| Compound | Symmetry | Case | Functional | Remark | Result |
|---|---|---|---|---|---|
| ScGa2RhO6 | P21/m | (100) surface | the study of adsorption in HSE06 (starting from r²SCAN's structures) | at this coverage | adsorption energy E_ads of H at the HSE06 level 1.93 eV |
| C2GaTa3 | P63/mmc | (10-10) face | the study of adsorption in HSE06 (starting from r²SCAN's structures) | - | adsorption energy E_ads of H at the HSE06 level -0.20 eV; adsorption energy E_ads of N at the HSE06 level -1.25 eV; ΔΔE_ads(H − N) from HSE06 hybrid DFT 1.055 eV |